First-principles data

crystal; symmetry; functional; maximum on-site magnetic moment [μB]; magnetisation μ0M [T]; Fermi-level spin polarization magnitude [%]; magnetic energy difference ΔE = E_other − EFM (lowest-energy other order) [meV per magnetic atom]
Mg₃Gd; Fm3̄m, No. 225; DFT-PBE; 7.13; 0.00; 0.0; -30